Simulation summary

RbFe2F7 (space group P4/mmm)
functional: r2SCAN+U
unit cell volume: 154.1 Å³
number of atoms in the cell: 10

Ta3WSe8 (space group Cm)
functional: r2SCAN+rVV10
volume of the unit cell: 522.7 Å³
number of atoms in the cell: 24
volume per atom: 21.78 Å³

sodium orthotantalate (space group P2/c)
functional: DFT-r2SCAN
unit cell volume: 192.5 Å³
number of formula units Z: 2

NTe2O (space group P-1)
functional: r2SCAN+D3(BJ)
unit cell volume: 320.8 Å³
number of atoms in the cell: 16
volume per atom: 20.05 Å³

body-centered cubic strontium
functional: BLYP
remark: doubtful: the pseudopotential, basis or grid may have caused an error
unit-cell volume: 105.2 Å³
number of atoms in the cell: 2

BaAgCuSi (space group R3m)
functional: vdW-DF
conventional cell volume (hexagonal axes, Z = 3): 300.0 Å³
volume per atom: 25.00 Å³

Sc12MgIn3 (space group P4/mmm)
functional: DFT-r2SCAN
volume of the unit cell: 375.5 Å³
number of atoms in the cell: 16

CaPdSn2 (space group Cmcm)
functional: DFT-PBE
unit-cell volume (16 atoms): 380.6 Å³
volume per atom: 23.79 Å³

MnRu5Al10 (space group I4mm)
functional: PET-OMat-S (machine-learned potential)
volume of the unit cell: 444.1 Å³
number of formula units Z: 2

Ni7CoIn4 (space group P-6m2)
functional: DFT-PBEsol
unit cell volume: 161.3 Å³
number of formula units Z: 1

AlHfBO5 (space group C2/m)
functional: DFT-r2SCAN
volume of the unit cell: 307.8 Å³
number of atoms in the cell: 32

niobium (space group P63/mmc)
functional: r2SCAN+rVV10
cell volume V: 223.0 Å³
number of atoms in the cell: 12
volume per atom: 18.58 Å³

HfNiAg (space group I4mm)
functional: LAK
conventional cell volume (Z = 2): 102.3 Å³

MgCuAgBe3 (space group R3m)
functional: DFT-r2SCAN
conventional cell volume (hexagonal axes): 207.5 Å³
number of formula units Z: 3

Ba4Sr3LaPt2 (space group C2)
functional: DFT-r2SCAN
conventional cell volume (20 atoms): 968.8 Å³

MgGeO2 (space group P4mm)
functional: DFT (LDA)
unit cell volume (12 atoms): 158.0 Å³
volume per atom: 13.17 Å³

BNGS (space group P321)
functional: DFT-r2SCAN
volume of the unit cell (Z = 1): 328.2 Å³
volume per atom: 14.27 Å³

Zn15Ni13Co2O30(OH)2 (space group Cm)
functional: r2SCAN+U
unit-cell volume: 1201 Å³
number of atoms in the cell: 128
volume per atom: 9.380 Å³

Y2SiIBr (space group P3m1)
functional: DFT-r2SCAN
unit cell volume: 158.9 Å³
number of atoms in the cell: 5
volume per atom: 31.79 Å³

ScAlIn2O6 (space group R3)
functional: DFT-PBE
volume of the conventional unit cell (hexagonal axes): 353.6 Å³
number of atoms in the cell: 30

SrNi2Ge2 (space group I4/mmm)
functional: SevenNet-l3i5 (machine-learned potential)
cell volume V: 181.3 Å³
number of atoms in the cell: 10
volume per atom: 18.13 Å³

AgZnSeH (space group R-3m)
functional: DFT-HSE06
unit cell volume (hexagonal axes): 414.9 Å³
number of formula units Z: 6

H4MnSOCl2 (space group C2)
functional: rev-vdW-DF2
unit-cell volume (Z = 2): 266.2 Å³

Mg3WN4 (space group Pmn21)
functional: DFT-r2SCAN
unit-cell volume (16 atoms): 205.0 Å³

Ca2Pt7 (space group R-3m)
functional: DFT-r2SCAN
unit cell volume (hexagonal axes, 54 atoms): 987.7 Å³

In2Ga2AsP3 (space group R3m)
functional: PET-OMat-S (machine-learned potential)
unit cell volume (hexagonal axes, 24 atoms): 593.0 Å³
volume per atom: 24.71 Å³

MgZnSe2 (space group R-3m)
functional: SCAN+rVV10
volume of the unit cell (hexagonal axes, 12 atoms): 232.7 Å³

ZrVN2 (space group P-3m1)
functional: DFT-r2SCAN
remark: doubtful
volume of the conventional unit cell (4 atoms): 43.17 Å³
volume per atom: 10.79 Å³

calcium disilicide (space group P63/mmc)
functional: DFT-r2SCAN
conventional cell volume (Z = 2): 126.9 Å³
volume per atom: 21.15 Å³

TlLa7Nb24O72 (space group Cm)
functional: DFT-r2SCAN
volume of the conventional unit cell: 2904 Å³
number of atoms in the cell: 208

Pd4CuIn (space group F-43m)
functional: DFT-PBEsol
volume of the unit cell (Z = 4): 386.5 Å³

NaTlFe2O6 (space group Pmn21)
functional: r2SCAN+U
cell volume V (20 atoms): 211.8 Å³